Mg3TiRh4 (space group R-3m) by r²SCAN => mean Bader basin volume (Mg) 5.1 Å³, mean Bader basin volume (Ti) 9.4 Å³, mean Bader basin volume (Rh) 23.1 Å³
Fe3Co (space group C2/m) by r²SCAN => mean Bader basin volume (Fe) 11.4 Å³, mean Bader basin volume (Co) 11.8 Å³
TiCo3H (space group Pm-3m) by r²SCAN => mean Bader basin volume (Ti) 8.9 Å³, mean Bader basin volume (Co) 11.9 Å³, mean Bader basin volume (H) 2.7 Å³
TlFeCl3 (space group C2/m) by r²SCAN+U+rVV10 => mean Bader basin volume (Tl) 31.0 Å³, mean Bader basin volume (Fe) 13.5 Å³, mean Bader basin volume (Cl) 30.6 Å³
Cs3NaNp2S6 (space group C2/m) by r²SCAN+rVV10 => mean Bader basin volume (Cs) 35.7 Å³, mean Bader basin volume (Na) 9.7 Å³, mean Bader basin volume (Np) 19.5 Å³, mean Bader basin volume (S) 32.8 Å³
GaCrV3Se8 (space group R3m) by r²SCAN => mean Bader basin volume (Ga) 14.9 Å³, mean Bader basin volume (Cr) 10.6 Å³, mean Bader basin volume (V) 10.4 Å³, mean Bader basin volume (Se) 27.6 Å³
ScHf3Ir12 (space group P4/mmm) by r²SCAN => mean Bader basin volume (Sc) 8.7 Å³, mean Bader basin volume (Hf) 10.8 Å³, mean Bader basin volume (Ir) 16.9 Å³
C16H12N2 (space group P21/c) by r²SCAN+rVV10 => mean Bader basin volume (C) 9.5 Å³, mean Bader basin volume (H) 6.3 Å³, mean Bader basin volume (N) 16.3 Å³
NaAgAs2O6 (space group C2/c) by r²SCAN => mean Bader basin volume (Na) 7.8 Å³, mean Bader basin volume (Ag) 19.6 Å³, mean Bader basin volume (As) 8.2 Å³, mean Bader basin volume (O) 15.5 Å³
LiPb2BiTe4 (space group P2/m) by r²SCAN+rVV10 => mean Bader basin volume (Li) 4.4 Å³, mean Bader basin volume (Pb) 27.2 Å³, mean Bader basin volume (Bi) 26.7 Å³, mean Bader basin volume (Te) 42.0 Å³
Cs2MgU2Se6 (space group C2/m) by r²SCAN+rVV10 => mean Bader basin volume (Cs) 38.4 Å³, mean Bader basin volume (Mg) 6.5 Å³, mean Bader basin volume (U) 20.7 Å³, mean Bader basin volume (Se) 38.0 Å³
HoCo2B2 (space group I4/mmm) by r²SCAN => mean Bader basin volume (Ho) 14.3 Å³, mean Bader basin volume (Co) 11.1 Å³, mean Bader basin volume (B) 10.5 Å³
CsTl2UCl6 (space group R3) by r²SCAN+U => mean Bader basin volume (Cs) 39.2 Å³, mean Bader basin volume (Tl) 33.9 Å³, mean Bader basin volume (U) 22.3 Å³, mean Bader basin volume (Cl) 36.3 Å³
LaAuZn2Ge (space group Imm2) by r²SCAN => mean Bader basin volume (La) 22.5 Å³, mean Bader basin volume (Au) 24.2 Å³, mean Bader basin volume (Zn) 15.9 Å³, mean Bader basin volume (Ge) 21.1 Å³
C8H5BrN2S (space group P-1) by r²SCAN+rVV10 => mean Bader basin volume (C) 9.8 Å³, mean Bader basin volume (H) 6.2 Å³, mean Bader basin volume (N) 15.9 Å³, mean Bader basin volume (S) 23.1 Å³, mean Bader basin volume (Br) 33.0 Å³
Ba2SiTe2Se2 (space group P2_1/m) by r²SCAN+rVV10 => mean Bader basin volume (Ba) 28.0 Å³, mean Bader basin volume (Si) 11.4 Å³, mean Bader basin volume (Te) 47.7 Å³, mean Bader basin volume (Se) 35.0 Å³
ScNiRh4Ga2 (space group P4/mmm) by r²SCAN => mean Bader basin volume (Sc) 9.1 Å³, mean Bader basin volume (Ni) 10.6 Å³, mean Bader basin volume (Rh) 16.9 Å³, mean Bader basin volume (Ga) 11.8 Å³
RbBiGeO4 (space group P2_1/m) by r²SCAN => mean Bader basin volume (Rb) 27.4 Å³, mean Bader basin volume (Bi) 21.5 Å³, mean Bader basin volume (Ge) 8.1 Å³, mean Bader basin volume (O) 17.7 Å³
La2RuIn (space group Cmcm) by r²SCAN => mean Bader basin volume (La) 25.7 Å³, mean Bader basin volume (Ru) 29.3 Å³, mean Bader basin volume (In) 34.6 Å³
NiPd5Se8 (space group F-43m) by r²SCAN => mean Bader basin volume (Ni) 15.1 Å³, mean Bader basin volume (Pd) 16.9 Å³, mean Bader basin volume (Se) 23.1 Å³
Ba6Pt3Sb (space group P2_1/m) by r²SCAN => mean Bader basin volume (Ba) 32.7 Å³, mean Bader basin volume (Pt) 44.7 Å³, mean Bader basin volume (Sb) 55.6 Å³
Y3Fe7Ga2 (space group R-3m) by r²SCAN => mean Bader basin volume (Y) 15.3 Å³, mean Bader basin volume (Fe) 16.4 Å³, mean Bader basin volume (Ga) 16.7 Å³
RbB6 (space group Pm-3m) by r²SCAN => mean Bader basin volume (Rb) 19.8 Å³, mean Bader basin volume (B) 9.6 Å³
Y4SbSe3 (space group Cmmm) by r²SCAN+rVV10 => mean Bader basin volume (Y) 16.3 Å³, mean Bader basin volume (Sb) 39.2 Å³, mean Bader basin volume (Se) 32.2 Å³
C12H30IKN6O6 (space group R-3) by r²SCAN+rVV10 => mean Bader basin volume (K) 19.4 Å³, mean Bader basin volume (C) 6.1 Å³, mean Bader basin volume (O) 15.2 Å³, mean Bader basin volume (N) 14.4 Å³, mean Bader basin volume (H) 5.0 Å³, mean Bader basin volume (I) 56.3 Å³
MnFe2Se4 (space group C2/m) by r²SCAN => mean Bader basin volume (Mn) 11.7 Å³, mean Bader basin volume (Fe) 11.5 Å³, mean Bader basin volume (Se) 28.7 Å³
Pt5GaSn (space group P4/mmm) by r²SCAN => mean Bader basin volume (Pt) 18.3 Å³, mean Bader basin volume (Ga) 10.0 Å³, mean Bader basin volume (Sn) 13.4 Å³
Y4Ni2Zn3 (space group P2/m) by r²SCAN => mean Bader basin volume (Y) 17.0 Å³, mean Bader basin volume (Ni) 19.6 Å³, mean Bader basin volume (Zn) 25.9 Å³
Mo12PtSi3 (space group Pmmm) by r²SCAN => mean Bader basin volume (Mo) 14.5 Å³, mean Bader basin volume (Pt) 18.6 Å³, mean Bader basin volume (Si) 14.7 Å³
PuScSn6 (space group P4/mmm) by r²SCAN => mean Bader basin volume (Pu) 22.6 Å³, mean Bader basin volume (Sc) 13.4 Å³, mean Bader basin volume (Sn) 27.3 Å³
ScSi3 (space group Cmcm) by r²SCAN => mean Bader basin volume (Sc) 10.7 Å³, mean Bader basin volume (Si) 18.7 Å³
Cs2AgI (space group Cmcm) by r²SCAN+rVV10 => mean Bader basin volume (Cs) 44.0 Å³, mean Bader basin volume (Ag) 45.6 Å³, mean Bader basin volume (I) 61.9 Å³